## In2Ca3As4 in Pnnm, holes
r2SCAN+SOC results
remark: The undoped crystal's own electrons and holes change the coefficient by 10 μV/K or more up to 10¹⁸ per cm³ at 900 K, and the second set's often at heavier doping and lower temperature too. Those values hang on the gap, and on giving electrons and holes the same relaxation time. r2SCAN usually makes a gap too narrow. HSE06 gives these bands a gap of 0.82 eV
Seebeck coefficient at 900 K (doping 1e+18 per cm³): 287 μV/K
Seebeck coefficient at 900 K (doping 1e+19 per cm³): 345 μV/K
Seebeck coefficient at 900 K (doping 1e+20 per cm³): 182 μV/K
Seebeck coefficient at 900 K (doping 1e+21 per cm³): 86 μV/K

## LiCa2C3H in P4/mbm, holes
HSE06+SOC results
highest power factor over relaxation time (with a coefficient of at least 100 microvolt per K, 600 K): 9.6 ×10¹⁰ W/(m K² s)
highest power factor over relaxation time (with a coefficient of at least 100 microvolt per K, 900 K): 27 ×10¹⁰ W/(m K² s)

## 3C-aluminum nitride, native Al interstitial
HSE results
remark: further charges may be stable
transition level above valence band (+3/+2): 3.55 eV
transition level below conduction band (+3/+2): 1.00 eV
transition level above valence band (+2/+1): 4.08 eV
transition level below conduction band (+2/+1): 0.47 eV
transition level above valence band (+1/0): 4.48 eV
transition level below conduction band (+1/0): 0.08 eV

## AgLaSrSe2S in Cmcm
r2SCAN+SOC results
undoped conductivity over relaxation time (900 K): 4e-05 ×10¹⁸ per Ω m s

## Si0.74Al0.26Ox glass
r2SCAN with HSE06's shift results
remark: a learned potential made the glass
theoretical Tauc gap: 6.631 eV
refractive index at 633 nm: 1.497

## In3GaSb4 in P-43m
r2SCAN+rVV10 results
net magnetic moment: 0.00 μB per atom

## ZnF2 in Pnma
r²SCAN results
formation energy: -2.55 eV per atom
lab value: ZnF2 (P42/mnm): formation enthalpy = -764.4 kJ/mol, or -2.641 eV/atom (298 K, fluorine bomb calorimetry)

## MoNaRb2F6 in Fm-3m
HSE results
sizes of the largest moments within atomic spheres (Mo): 1.73 μB

## Sr4SbNTe in Cmcm, electrons
r2SCAN+SOC results
remark: The undoped crystal's own electrons and holes change the coefficient by 10 μV/K or more up to 10¹⁸ per cm³ at 900 K, and the second set's often at heavier doping and lower temperature too. Those values hang on the gap, and on giving electrons and holes the same relaxation time. r2SCAN usually makes a gap too narrow. HSE06 gives these bands a gap of 1.09 eV
Seebeck coefficient at 900 K (doping 1e+18 per cm³): -338 μV/K
Seebeck coefficient at 900 K (doping 1e+19 per cm³): -314 μV/K
Seebeck coefficient at 900 K (doping 1e+20 per cm³): -142 μV/K

## SnURb2Se4 in P2/m
r2SCAN+rVV10 shifted to the HSE06 gap results
refractive index at 589 nm (perpendicular to the ab plane): 2.48
refractive index at 589 nm (along b): 3.16
refractive index at 589 nm (along a): 3.19

## La2Cu2O5 in Pbam, +2.4% biaxial strain in the (001) plane
HSE12s+SOC results
density of states within about 0.4 eV of the Fermi level: 0.191 states/eV per atom

## Ni14CrMo in P4/mmm
r²SCAN results
quadrupole coupling size (Cr): 0.152 MHz
highest NQR line (Cr): 0.076 MHz

## In2Cu2TeS3 in C2
r²SCAN results
density: 5.19 g/cm³
energy above competing phases: 29 meV/atom
cohesive energy: 3.50 eV/atom

## Au3Ag12Pd in P4/mmm
r²SCAN results
reflectance (450 nm): 59 %
reflectance (550 nm): 81 %
reflectance (633 nm): 88 %
reflectance (650 nm): 89 %

## Cd2La2AsPO2 in P4mm
r²SCAN results
electrons per atom (filled shells, As 4s): 1.8
band centre from the valence band top (filled shells, As 4s): -10.47 eV
electrons per atom (filled shells, As 4p): 4.4
band centre from the valence band top (filled shells, As 4p): -2.17 eV
electrons per atom (filled shells, P 3p): 4.4
band centre from the valence band top (filled shells, P 3p): -2.31 eV

## orthorhombic rubidium ferrite
r2SCAN+U results
electron density of states mass: 30 m_e
effective density of conduction states at 300 K: 4.1e+21 per cm³
distance to the next conduction band of its spin: 0.00 eV
hole mass: 18 m_e
hole density of states mass: 20 m_e
effective density of valence states at 300 K: 2.2e+21 per cm³

## ZnAuCuGeSe4 in I-4
HSE results
theoretical smallest direct gap: 0.709 eV

## NbLaS4 in P2/c
TASK results
remark: doubtful
hole mass (harmonic mean over directions): 0.697 m_e

## LuNiSn4 in Cmmm
r²SCAN results
elastic constant (C44): 35.2 GPa
elastic constant (C55): 47.7 GPa
elastic constant (C66): 37.8 GPa

## Zn2Ni5Ce2 in R-3m
r²SCAN results
formation energy: -0.32 eV per atom

## Sc(ClO4)2(OH)·H2O in P21/c
r2SCAN+rVV10 results
elastic constant (C46): 0.1 GPa

## SnTe2 in Pbca
r2SCAN+rVV10 results
elastic constant (C44): 2.7 GPa
elastic constant (C55): 2.9 GPa
elastic constant (C66): 2.9 GPa

## Ta5Pd2 in I4/mmm
r²SCAN results
nearest neighbours (Ta–Pd): 2.71 Å
nearest neighbours (Ta–Ta): 2.85 Å

## Cr2NiS4 in C2/m
r²SCAN results
density: 4.28 g/cm³
energy above competing phases: 11 meV/atom